Computed values

[DFT-PBEsol] Ta₃VN₂ [#156]: D_calc = 13.73 g cm⁻³, mean nearest-neighbor separation = 2.105 Å, cell length a = 3.037 Å, c lattice constant = 9.410 Å, mean bond length between the V site and its 3 nearest neighbours = 2.025 Å
[r2SCAN+rVV10] magnesium ditelluride [#61]: D_calc = 5.22 g cm⁻³, decomposition energy ΔEd (compound minus competing phases) = 24 meV per atom, cohesive energy Ec = 2.95 eV per atom